Computed values

compound	space group	theory	remark	result
SrCaAu2Zn2	C2/m	PET-MAD-S 1.6 (machine-learned potential)	-	unit cell volume (12 atoms) 283.6 Å³; volume per atom 23.64 Å³
ThMn2Co3	P6/mmm	r2SCAN	-	cell volume (6 atoms) 91.02 Å³; volume per atom 15.17 Å³
Li2MoTe3	Pc	r2SCAN	-	conventional cell volume (Z = 12) 1844 Å³; volume per atom 25.61 Å³
BaCuSn2Ge	I4mm	SevenNet-0 (machine-learned potential)	-	unit cell volume (Z = 2) 253.9 Å³; volume per atom 25.39 Å³
perovskite KMgF3	Pm-3m	rVV10	-	unit-cell volume 64.65 Å³; number of atoms in the cell 5
Na2TaW5N8	Pmmn	r2SCAN	-	volume of the conventional unit cell (Z = 2) 337.0 Å³; volume per atom 10.53 Å³
KBa2PCl2	P63/mmc	r2SCAN	-	unit cell volume 417.4 Å³; number of atoms in the cell 12
Na2HI	Cmcm	r²SCAN+rVV10	-	volume of the conventional unit cell 383.7 Å³; number of formula units Z 4
LiTlSe2	I-42d	r²SCAN+rVV10	-	cell volume V 428.3 Å³; number of formula units Z 4
phenacite-type Ge3N4	-	PET-OMat-S (machine-learned potential)	-	unit cell volume 177.8 Å³; number of atoms in the cell 14
rutile NbO2	P42/mnm	LDA	-	volume of the unit cell 68.55 Å³; number of formula units Z 2; volume per atom 11.42 Å³
Pd2AuIn2	P4/mbm	PBEsol	-	cell volume (10 atoms) 177.8 Å³
AlGa3N4	Cm	GFN1-xTB (tight binding)	-	unit cell volume 204.8 Å³; number of formula units Z 2; volume per atom 12.80 Å³
HfIrCu	Cmcm	r2SCAN	-	unit cell volume 192.8 Å³; number of atoms in the cell 12
IrCuAl4	C2/m	r²SCAN+SOC	-	unit cell volume (12 atoms) 168.7 Å³; volume per atom 14.06 Å³
BaSm2ZnO5	Pnma	r2SCAN	-	unit cell volume (36 atoms) 525.2 Å³; volume per atom 14.59 Å³
Li4Ba3SrF12	Im-3m	PBEsol	-	unit cell volume 482.4 Å³; number of formula units Z 2
SiO2	Pna2_1	non-SCC DFTB (tight binding)	-	unit cell volume 167.2 Å³; number of atoms in the cell 12
Cu3AgSn5	I-4m2	PET-OMAD-S (machine-learned potential)	-	conventional cell volume (Z = 2) 369.8 Å³; volume per atom 20.55 Å³
Si	-	optB88-vdW	-	conventional cell volume (8 atoms) 163.5 Å³; volume per atom 20.44 Å³
LaY3Ru4Pb4Si4	Cm	PBEsol	-	volume of the conventional unit cell (32 atoms) 667.1 Å³
Sr2RuFeO6	P4/mmm	revPBE+U	doubtful	unit cell volume (Z = 1) 127.7 Å³
Li4BiMn3O8	R-3m	PBE+U	-	cell volume V (hexagonal axes) 514.6 Å³; number of atoms in the cell 48; volume per atom 10.72 Å³
Ba2HgS5	Pnma	HSE06	-	unit cell volume (32 atoms) 903.7 Å³; volume per atom 28.24 Å³